Calculated properties

## trigonal NbVInC (space group P-3m1)
PBEsol results
magnetic moment: 0.00 μB/atom

## monoclinic CsCu2TcCl8 (space group C2/m)
r2SCAN+rVV10 results
volume: 26.4 Å³/atom